## Cs2SnO3 (space group Cmcm)
r2SCAN meta-GGA results
mass per unit volume: 5.60 g/cm^3
decomposition energy (negative if stable): -68 meV per atom
cohesive energy (E_coh): 3.94 eV/atom

## cubic Ca₂MgAg (space group Fm3̄m)
r2SCAN meta-GGA results
mass per unit volume: 3.17 g/cm^3
decomposition energy (negative if stable): 96 meV per atom
cohesive energy (E_coh): 2.31 eV/atom
total DOS at the Fermi energy: 0.79 per eV per atom

## NbRhBe (space group P-62m)
r2SCAN meta-GGA results
mass per unit volume: 8.62 g/cm^3
cohesive energy (E_coh): 5.72 eV/atom
total DOS at the Fermi energy: 0.532 per eV per atom

## NaCl-type NpBi
r2SCAN meta-GGA results
mass per unit volume: 10.82 g/cm^3
decomposition energy (negative if stable): -64 meV per atom
cohesive energy (E_coh): 4.02 eV/atom
total DOS at the Fermi energy: 0.15 per eV per atom

## monoclinic Ba₂HgCdTe₄ (space group P2₁/m)
r²SCAN+rVV10 results
mass per unit volume: 6.24 g/cm^3
decomposition energy (negative if stable): 26 meV per atom
cohesive energy (E_coh): 3.27 eV/atom

## monoclinic NaLiGeO₃ (space group Cc)
DFT (PBE) results
mass per unit volume: 3.28 g/cm^3
decomposition energy (negative if stable): 42 meV per atom
cohesive energy (E_coh): 4.46 eV/atom

## Ir3SbS4 (space group Cc)
r²SCAN+rVV10 results
mass per unit volume: 10.16 g/cm^3
decomposition energy (negative if stable): 89 meV per atom
cohesive energy (E_coh): 5.20 eV/atom

## orthorhombic KAuTe (space group Cmme)
r2SCAN meta-GGA results
mass per unit volume: 5.78 g/cm^3
decomposition energy (negative if stable): 73 meV per atom
cohesive energy (E_coh): 2.88 eV/atom

## monoclinic HfMn₅Rh₆ (space group C2/m)
r2SCAN meta-GGA results
mass per unit volume: 10.22 g/cm^3
decomposition energy (negative if stable): -3 meV per atom
cohesive energy (E_coh): 5.18 eV/atom
total DOS at the Fermi energy: 0.60 per eV per atom

## rhombohedral CaY₃H₄ (space group R3̄m)
DFT (PBE) results
mass per unit volume: 3.53 g/cm^3
decomposition energy (negative if stable): 59 meV per atom
cohesive energy (E_coh): 3.42 eV/atom
total DOS at the Fermi energy: 0.44 per eV per atom

## hexagonal ZnTe (space group P6₃mc)
r2SCAN meta-GGA results
mass per unit volume: 5.61 g/cm^3
decomposition energy (negative if stable): 6 meV per atom
cohesive energy (E_coh): 2.43 eV/atom
experiment: ZnTe (F-43m): density 5.7 g/cm³ (300 K), cohesive energy 104.6 kcal/mol

## triclinic RbPdAuCl₄ (space group P1̄)
r2SCAN meta-GGA results
mass per unit volume: 4.12 g/cm^3
decomposition energy (negative if stable): 75 meV per atom
cohesive energy (E_coh): 2.91 eV/atom

## Ba3Sn2O5(OH)4 (space group C2/m)
r²SCAN+rVV10 results
mass per unit volume: 6.27 g/cm^3
decomposition energy (negative if stable): 51 meV per atom
cohesive energy (E_coh): 4.81 eV/atom

## trigonal Na₂SnBr₆ (space group P3̄1m)
vdW-DF3-opt2 results
mass per unit volume: 3.85 g/cm^3
decomposition energy (negative if stable): 10 meV per atom

## cubic Cs₂KInH₆ (space group Fm3̄m)
r2SCAN meta-GGA results
mass per unit volume: 3.68 g/cm^3
cohesive energy (E_coh): 2.08 eV/atom

## cubic LiCa₄B₃N₆ (space group Im3̄m)
r²SCAN+rVV10 results
mass per unit volume: 2.68 g/cm^3
decomposition energy (negative if stable): -47 meV per atom
cohesive energy (E_coh): 5.54 eV/atom
experiment: density 2.626 g/cm³ (cubic, X-ray density)

## hexagonal NaCuS (space group P6₃/mmc)
r²SCAN+rVV10 results
mass per unit volume: 3.79 g/cm^3
decomposition energy (negative if stable): 16 meV per atom
cohesive energy (E_coh): 3.57 eV/atom

## cubic Na₂Te (space group Fm3̄m)
DFT (PBEsol) results
mass per unit volume: 3.031 g/cm^3
mean distance to the closest neighbouring atom: 3.137 Å
lattice constant a: 7.245 Å
mean distance between the sodium site and the 4 closest atoms: 3.137 Å
experiment: density 2.9 g/cm³, a = 7.31 Å (fluorite, X-ray diffraction)

## tetragonal CrMoO₄ (space group P4̄2₁m)
r²SCAN+U results
mass per unit volume: 5.53 g/cm^3
decomposition energy (negative if stable): -14 meV per atom

## monoclinic TlPb₂Cl₇ (space group P2₁/m)
r²SCAN+rVV10 results
mass per unit volume: 5.21 g/cm^3
decomposition energy (negative if stable): 40 meV per atom
cohesive energy (E_coh): 2.99 eV/atom

## hexagonal La₃Th₂Sn₃C (space group P6₃/mcm)
r²SCAN+rVV10 results
mass per unit volume: 7.93 g/cm^3
cohesive energy (E_coh): 5.51 eV/atom
total DOS at the Fermi energy: 0.53 per eV per atom

## orthorhombic YScRu₄B₄ (space group F222)
r2SCAN meta-GGA results
mass per unit volume: 6.96 g/cm^3
decomposition energy (negative if stable): 96 meV per atom
cohesive energy (E_coh): 6.38 eV/atom
total DOS at the Fermi energy: 0.25 per eV per atom

## ZrNiSn half-Heusler
r2SCAN meta-GGA results
mass per unit volume: 7.81 g/cm^3
decomposition energy (negative if stable): -204 meV per atom
cohesive energy (E_coh): 5.29 eV/atom
experiment: density 7.81 g/cm³ (MgAgAs type, X-ray density, X-ray powder diffraction)

## hexagonal CsCr₃Se₃ (space group P6₃/m)
DFT (PBE) results
mass per unit volume: 5.17 g/cm^3
decomposition energy (negative if stable): -87 meV per atom
cohesive energy (E_coh): 3.68 eV/atom
total DOS at the Fermi energy: 0.15 per eV per atom

## tetragonal CaNi₂Zn₂ (space group I4/mmm)
DFT (PBEsol) results
mass per unit volume: 6.03 g/cm^3
total DOS at the Fermi energy: 0.46 per eV per atom

## monoclinic TeO₂ (space group P2₁/c)
DFT (PBE) results
mass per unit volume: 5.20 g/cm^3
decomposition energy (negative if stable): -92 meV per atom
cohesive energy (E_coh): 3.87 eV/atom
experiment: TeO2 (P41212): cohesive energy 3.57 eV per atom (heats of formation); TeO2 (paratellurite, P41212): density 6 g/cm³ (293 K)

## trigonal AgScTe₂ (space group P3̄m1)
r²SCAN+rVV10 results
mass per unit volume: 6.48 g/cm^3
cohesive energy (E_coh): 4.00 eV/atom

## tetragonal TlAgF₄ (space group I4₁/amd)
r2SCAN meta-GGA results
mass per unit volume: 7.70 g/cm^3
decomposition energy (negative if stable): 26 meV per atom
cohesive energy (E_coh): 3.13 eV/atom
total DOS at the Fermi energy: 0.19 per eV per atom

## cubic CuAg₃Br₄ (space group Pm3̄m)
r2SCAN meta-GGA results
mass per unit volume: 6.350 g/cm^3
mean distance to the closest neighbouring atom: 2.848 Å
lattice constant a: 5.696 Å
average distance from Ag to its 6 nearest neighbors: 2.848 Å
average distance from Cu to its 6 nearest neighbors: 2.848 Å

## rhombohedral LiLa₂FeO₆ (space group R3̄)
r²SCAN+rVV10 results
mass per unit volume: 6.55 g/cm^3
cohesive energy (E_coh): 6.06 eV/atom

## orthorhombic TiWC₂ (space group Pnma)
r2SCAN meta-GGA results
mass per unit volume: 9.94 g/cm^3
cohesive energy (E_coh): 7.31 eV/atom
total DOS at the Fermi energy: 0.19 per eV per atom

## TiMnCo2As2 (space group Pmn21)
r2SCAN meta-GGA results
mass per unit volume: 7.67 g/cm^3
decomposition energy (negative if stable): 86 meV per atom
cohesive energy (E_coh): 4.36 eV/atom
total DOS at the Fermi energy: 0.54 per eV per atom